First-principles data

Task: estimate the r2SCAN with spin–orbit coupling result for conduction electrons in orthorhombic LiBa$_2$Si$_3$ (space group Fddd) (remark: The undoped crystal's own electrons and holes change the coefficient by 10 μV/K or more up to 10¹⁸ per cm³ at 300 K, up to 10²⁰ at 600 K and up to 10²⁰ at 900 K, and the second set's often at heavier doping and lower temperature too. Those values hang on the gap, and on giving electrons and holes the same relaxation time. r2SCAN usually makes a gap too narrow. HSE06 gives these bands a gap of 0.34 eV).
Answer: thermoelectric power at 900 K and a carrier density of 1e+18 cm⁻³ -71 uV/K, thermoelectric power at 900 K and a carrier density of 1e+19 cm⁻³ -78 uV/K, thermoelectric power at 900 K and a carrier density of 1e+20 cm⁻³ -138 uV/K and thermoelectric power at 900 K and a carrier density of 1e+21 cm⁻³ -145 uV/K

Task: estimate the r2SCAN+rVV10 shifted to the HSE06 gap result for tetragonal Ca$_2$PbSnTe$_4$ (space group I4/mmm).
Answer: refractive index for 589 nm light polarised normal to the c axis 5.00 and refractive index n in the crystallographic c direction at λ = 589 nm 4.39

Task: estimate the r²SCAN result for SbB3O6 (space group C2).
Answer: average self-force constant of Sb 290 N/m, average self-force constant of B 600 N/m and average self-force constant of O 410 N/m

Task: estimate the r²SCAN result for Hf2TiSiGe (space group Pmc21).
Answer: DOS near E$_F$ (about ±0.4 eV) 0.711 states/eV per atom, Voigt–Reuss–Hill shear modulus 103.5 GPa, Young's modulus (Voigt–Reuss–Hill average) 252.4 GPa, formation energy referenced to the P4/mbm phases of Hf$_2$TiSi$_2$ and Hf$_2$TiGe$_2$ 1.160 meV/atom, Hill-averaged Poisson ratio 0.219 and polycrystalline P-wave velocity 5.476 km s⁻¹

Q: What does r²SCAN give for cubic BaRh$_4$As$_{12}$ (space group Im$\bar{3}$)?
A: The Fermi-level density of states is 0.45 per eV per atom.

Task: estimate the r2SCAN+rVV10 result for tetragonal CaAl$_2$Te$_4$ (space group P4/nbm) (temperature: 600 K).
Answer: κ$_L$ along a in a single 100 nm grain 0.54 W m-1 K-1, single-grain lattice thermal conductivity κ$_l$ (b axis, 100 nm grain) 0.54 W m-1 K-1 and grain-interior phonon thermal conductivity parallel to c at 100 nm grain size 1.2 W m-1 K-1

Q: What does r²SCAN give for tetragonal TiTaBO$_6$ (space group P$\bar{4}$2$_1$m)?
A: The ΔE$_f$ is -2.8 eV atom⁻¹.

Task: estimate the PBEsol result for cubic Ba$_2$AlNbO$_6$ (space group Fm$\bar{3}$m) (uniaxial strain ε = +1% along [111]).
Answer: lowest zone-center optical phonon frequency (negative if imaginary) 129.5 cm^-1, mean electronic dielectric constant ε$_∞$ 4.945, zero-frequency electronic refractive index (directional average) 2.224 and linear birefringence (e-ray index minus o-ray index) 0.004

As measured, Sb2O3 (phase not stated) has a cohesive energy of 4.14 eV per atom (heats of formation), a density of 5.67 g/cm³ (powder, white pigment, printed as relative density) and a formation enthalpy of -708.8 kJ/mol (298 K).
Task: estimate the r2SCAN+rVV10 result for monoclinic Sb$_2$O$_3$ (space group C2/m).
Answer: formation energy relative to the convex hull 65 meV/atom, cohesion energy 4.21 eV atom⁻¹, calculated density 5.42 g/cm³ and E$_{form}$ (SOC) -1.370 eV atom⁻¹

Q: What does DD-RSH-CAM give for an interstitial H atom in orthorhombic MgHg$_2$S$_3$ (space group Cmc2$_1$)?
A: The trap level E$_t$ − E$_v$ (0/+1) is 2.19 eV and the trap depth E$_c$ − E$_t$ (0/+1) is 0.01 eV.

Q: What does r²SCAN give for orthorhombic PbGa$_2$O$_4$ (space group Ama2)?
A: The Kurtz–Perry effective second-harmonic generation coefficient d$_{KP}$ is 2.27 pm/V, the largest second-harmonic generation d coefficient for all-parallel polarisations is 5.20 pm/V and the Miller's rule coefficient Δ is 0.097 pm/V.

Q: What does r²SCAN give for Li12UN6 (space group R-3)?
A: The atomic volume is 11 Å3/atom.

Q: What does r²SCAN give for rhombohedral TmMo$_6$S$_8$ (space group R$\bar{3}$)?
A: The elastic constant C$_{15}$ is 5.9 GPa.

Task: estimate the r2SCAN+rVV10 shifted to the HSE06 gap result for monoclinic CsRb$_2$Pb$_2$Br$_7$ (space group C2/m).
Answer: calculated optical absorption onset relative to E$_g$ 0.01 eV, photon energy hν at the 10 per micron onset of direct absorption 3.22 eV, direct optical absorption coefficient α at λ = 589 nm 0.00 per μm and maximum theoretical PV efficiency for a 0.5-micrometer-thick absorber (direct absorption only) 10.3 %

Q: What does r2SCAN with HSE06 band edges give for a film of Hf$_2$Si on Si(111), with interfacial Al (remark: this method failed its lab check)?
A: The Schottky barrier to the conduction band is 0.59 eV and the Schottky barrier to the valence band is 0.53 eV.

Q: What does SCAN+rVV10 give for monoclinic SiSSe (space group C2/m) (remark: doubtful: it includes the strain energy of another functional's geometry)?
A: The ΔE$_f$ is -0.6 eV atom⁻¹.

Task: estimate the r²SCAN result for trigonal CaSc$_3$Al$_8$ (space group P3m1).
Answer: occupation n_3d per Sc atom 1.9, band center ε_3d − E$_F$ of occupied Sc states -1.40 eV, occupation n_3p per Al atom 2.4 and band center ε_3p − E$_F$ of occupied Al states -3.27 eV

Q: What does r2SCAN+U give for a substitutionally disordered alloy of Mg(V$_{0.625}$Al$_{0.375}$)$_2$O$_4$ (space group I4$_1$/a)?
A: The energy of mixing is 11.3 meV/atom and the calculated density is 3.99 g/cm³.

Task: estimate the r2SCAN+rVV10 result for orthorhombic LiTlTeSe$_3$ (space group Cmcm).
Answer: colour parameter L* 79, CIELAB a* -3, b* coordinate in CIELAB colour space 6 and CIELAB chroma C* 6

Task: estimate the r2SCAN+rVV10 result for monoclinic MgPuCl$_6$ (space group C2/m).
Answer: formation energy relative to the convex hull 45 meV/atom, cohesion energy 3.81 eV atom⁻¹, calculated density 3.81 g/cm³ and E$_{form}$ (SOC) -2.150 eV atom⁻¹

Q: What does r²SCAN give for tetragonal RaSi$_2$P$_2$ (space group P4$_2$mc)?
A: The atomic volume is 24 Å3/atom.

Q: What does PBEsol give for a (11$\bar{2}$0)-oriented surface of rhombohedral AgSn$_2$Sb (space group R$\bar{3}$m) (slab thickness = 6.3 Å) (remark: doubtful)?
A: The DOS near E$_F$ (about ±0.2 eV) is 0.553 states/eV per atom.

Q: What does r2SCAN+rVV10 with HSE06 band edges give for I-4 ZnGa2S4(100) on P63mc AlN(11-20)?
A: The band offset VBM(film) − VBM(substrate) is -1.46 eV and the band offset CBM(film) − CBM(substrate) is -3.53 eV.

Q: What does r2SCAN+U give for tetragonal AgCu$_2$InF$_8$ (space group I$\bar{4}$)?
A: The formation energy relative to the convex hull is 86 meV/atom and the calculated density is 5.52 g/cm³.